Calculated properties

Formula & Space group & System & Functional & Remark & Result & experiment \\
\hline
Ti2WRh9 & P4/mmm & - & r²SCAN & - & volume per atom 14.0 Å3/atom & - \\
ZnNi$_{2}$CoN & P4/mmm, tetragonal & - & GGA-PBEsol & - & electron-phonon coupling strength in the minority spin channel 0.81; minority-spin transport electron-phonon coupling constant 0.60 & - \\
Ca3Mg2In3 & Immm & - & r²SCAN & - & unscreened free-carrier plasma energy ħω_p 3.92 eV; minimum unscreened plasma energy over polarizations 3.49 eV; lowest volume plasmon energy E$_{p}$ 11.12 eV; localized surface plasmon resonance quality factor −ε$_{1}$/ε$_{2}$ at 633 nm 0.32; percentage of solar radiation absorbed by an opaque slab 36 %; daylight transmission at 10 nm thickness 22 % & - \\
BaNiTeO6 & P312 & - & r2SCAN+U & - & bulk elastic modulus 106 GPa & - \\
Sc$_{6}$CN$_{2}$ & C2/m, monoclinic & - & r²SCAN & - & average interband dielectric loss factor ε″ over the 800–2500 nm band 16 & - \\
monoclinic Pt2TeSSe2 & No. 12 & - & r2SCAN+D3(BJ) & - & density 8.864 g/cm³; average distance from each atom to its closest neighbor 2.487 angstrom; length of lattice vector a 10.95 angstrom; unit-cell parameter b 7.464 angstrom; c-axis lattice parameter 8.428 angstrom; ∠(a, c) of the conventional cell 129.7 degrees & - \\
Ir$_{2}$Si/InGaAs$_{2}$(110) Schottky contact & - & - & r²SCAN & - & areal energy density of the interface 1.12 J/m2 & - \\
InSc$_{2}$S & R$\bar{3}$m, rhombohedral & - & r²SCAN & - & Debye temperature from elastic constants 377.4 K & - \\
InSb$_{2}$S$_{4}$Cl & C2/m, monoclinic & fluorine replacing sulfur (F$_\text{S}$), Wyckoff site 4i, x = 0.29, y = 0, z = 0.65 & HSE & - & (-1/+1) transition level above the valence band 2.00 eV; (-1/+1) transition level below the conduction band 0.20 eV & - \\
largely disordered TcZr on an amorphous ZrO$_{2}$ substrate, with 7 O/nm² at the interface & - & - & r2SCAN with HSE06 band edges & a learned potential made the glass; doubtful & Φ$_{Bp}$ 4.118 eV & - \\
AuAlB$_{4}$ & P6/mmm, hexagonal & at 12 GPa & CHGNet 0.3.0 (machine-learned potential) & - & volume per atom 9.3 Å3/atom & - \\
La4IrO7 & C2/m & - & vdW-DF-cx & - & electronic DOS in a window of about ±0.4 eV centered on the Fermi energy 0.252 states/eV per atom & - \\
AlGaS$_{3}$ & Cc, monoclinic & - & GW (G₀W₀@r2SCAN) & - & calculated VBM–CBM gap 3.95 eV & - \\
SnTlCsCl$_{4}$ & I4mm, tetragonal & - & r2SCAN+rVV10 & - & energy above the convex hull 78 meV per atom; atomization energy per atom 3.19 eV atom⁻¹; density 4.02 g/cm³; formation energy with SOC -1.470 eV atom⁻¹ & - \\
Ra$_{2}$LiIO$_{6}$ & Fm$\bar{3}$m, cubic & - & r2SCAN shifted to the HSE06 gap & - & direct-transition absorption onset at α = 10 × 10⁴ cm⁻¹ 5.17 eV; optical absorption coefficient for vertical transitions at a wavelength of 589 nm 0.00 per μm; limiting efficiency of a 0.5-micrometre-thick solar cell based on the direct absorption spectrum 0.0 % & - \\
C16H10CdCl2N10S2 & P-1 & - & HSE & - & calculated smallest valence-to-conduction band separation at the same k-point 3.83 eV; calculated fundamental gap including spin–orbit effects 3.73 eV & - \\
Zn$_{2}$LaBa & P4/mmm, tetragonal & - & r²SCAN & - & magnetic moment per atom 0.07 μB per atom & - \\
Ba2ScPt4Sn3 & P-4m2 & - & r²SCAN & - & ε$_{1}$ at 633 nm -2.7; imaginary part of the dielectric function at 633 nm 10 & - \\
Ca$_{2}$SrSe$_{3}$ & P$\bar{3}$m1, trigonal & - & DFT-LDA & - & hole effective mass (harmonic mean over directions) 0.361 m_e & - \\
Ga$_{3}$GdO$_{6}$ & R3, rhombohedral & - & MACE-MPA-0 (machine-learned potential) & - & G$_{VRH}$ 59.77 GPa; modulus of elasticity (Hill average) 159.0 GPa; highest Gamma-point phonon wavenumber of the calculated cell 641.2 cm⁻¹; mixing energy relative to Ga$_{2}$O$_{3}$ and Gd$_{2}$O$_{3}$ in the R$\bar{3}$c structure 57.85 meV per atom; Hill-averaged Poisson ratio 0.330; isotropic aggregate V$_{P}$ 5.843 km s⁻¹ & - \\
AlPdCe & P$\bar{6}$2m, hexagonal & - & r²SCAN & - & local magnetic moment on Ce 0.91 μ_B & ordered moment 1.6 μB (for Ce, neutron diffraction) \\
GaPd$_{4}$Mg$_{3}$ (1 0 1) surface & I4/mmm, tetragonal & Pd-terminated, with Ga beneath & r²SCAN & - & vacuum work function 4.57 eV & - \\
TlV$_{3}$O$_{12}$Se$_{2}$ & P6$_{3}$, hexagonal & - & r2SCAN+SOC & - & hole-band spin splitting 0.00 meV; conduction-electron spin splitting 11 meV; spin-splitting strength α in the conduction band 0.06 eV Å & - \\
AuRb$_{2}$As & Cmcm, orthorhombic & - & r2SCAN+rVV10 shifted to the HSE06 gap & - & long-wavelength index of refraction 2.60; clamped-ion dielectric permittivity ε(∞) 6.73; refractive index at a wavelength of 589 nm 3.22; long-wavelength refractive-index anisotropy 0.510; 589 nm birefringence 0.790; direct-transition absorption onset at α = 1 × 10⁴ cm⁻¹ 2.07 eV & - \\
Sc$_{3}$Sb$_{2}$Te & Immm, orthorhombic & - & r2SCAN+rVV10 & - & formation enthalpy -1.23 eV atom⁻¹ & - \\
HfNi5 & F-43m & - & r²SCAN & - & formation enthalpy -0.32 eV atom⁻¹ & - \\
SiGeSb2Se6 & R-3 & R-3 order with 100% unlike pairs & r2SCAN+rVV10 & doubtful: it includes the strain energy of another functional's geometry & relative energy E$_{rel}$ (reference: R3 ordering) 0.117 meV per atom & - \\
InAgTeSe & Cc, monoclinic & - & r2SCAN+rVV10 & - & electron DOS mass m$_{de}$ 0.067 m_e; N$_{C}$ (300 K) 4.3e+17 cm⁻³; energy separation to the next conduction band 1.89 eV; hole effective mass m$_{h}$* 0.48 m_e; DOS effective mass m*$_{DOS}$ (holes) 0.56 m_e; N$_{V}$ (300 K) 1e+19 cm⁻³ & - \\
In6TeO12 & R-3 & Mg on In's site, in the growth that favours it most & r2SCAN with HSE06 band edges & - & formation energy for E$_{F}$ in the middle of the band gap 1.66 eV & - \\
C$_{10}$H$_{4}$F$_{2}$O$_{2}$S & Pnma, orthorhombic & at 1.5 GPa & TASK & - & hole effective mass (harmonic mean over directions) 7.918 m_e & - \\
NbMoSe4 & C2/m & sheet, 3 layers & r²SCAN & - & vacuum work function 5.69 eV & - \\
LaYTe2 & R3m & - & r2SCAN+rVV10 & - & ρλ along the worst axis 60.4 ×10⁻¹⁶ Ω m² & - \\